Computed values

We ran PBEsol+DMFT on Al2 Co3 Rh3 (Pm) and found that its Sommerfeld coefficient γ is 151.60 mJ/(mol K²).
When amorphous Co65Fe23B6Zr6 is calculated with r2SCAN meta-GGA (remark: a learned potential made the glass), the S_vib at T = 300 K is 3.48 k_B per atom and the zero point energy E_ZP is 39.2 meV/atom.
We ran PBEsol+DMFT on Rb2NbI6 (Fm-3m) and found that its Sommerfeld coefficient γ is 62.757 mJ/(mol K²).
We ran r2SCAN meta-GGA on Co1 Sn1 (P6/mmm) and found that its isochoric heat capacity C_V at T = 50 K is 14.4 J/(mol K), its isochoric heat capacity C_V at T = 100 K is 32.6 J/(mol K), its isochoric heat capacity C_V at T = 200 K is 44.2 J/(mol K), its isochoric heat capacity C_V at T = 298 K is 47.2 J/(mol K), its isochoric heat capacity C_V at T = 600 K is 49.2 J/(mol K) and its isochoric heat capacity C_V at T = 1000 K is 49.6 J/(mol K).
When Al5 Sb3 Te3 (Pmm2) is calculated with r²SCAN+rVV10, the S_vib(50 K) is 64 J/(mol K), the S_vib(100 K) is 152 J/(mol K), the S_vib(200 K) is 288 J/(mol K), the S_vib(298 K) is 384 J/(mol K), the S_vib(600 K) is 566 J/(mol K) and the S_vib(1000 K) is 705 J/(mol K).
We ran r2SCAN meta-GGA on Pd4 Pt1 Sc1 (Cmmm) and found that its E_hull is 0.0 meV/atom, its cohesive energy (E_coh) is 5.01 eV/atom, its N(E_F) is 0.89 per eV per atom, its band value of the electronic specific heat coefficient is 12.54 mJ/(mol K²), its ρ_calc is 11.91 g/cm^3 and its SOC-corrected formation energy is -0.648 eV/atom.
We ran PBEsol+DMFT on Sr2Cu3O5 (Cmmm) and found that its Sommerfeld coefficient γ is 10.45 mJ/(mol K²).
We ran r2SCAN meta-GGA on AgIn2 and found that its (V_compound − V_elements)/V_elements is -3.84 %, its formation energy relative to the pure elements is -12.63 kJ/mol and its energy with respect to the most stable combination of other phases is -4.8 kJ/mol.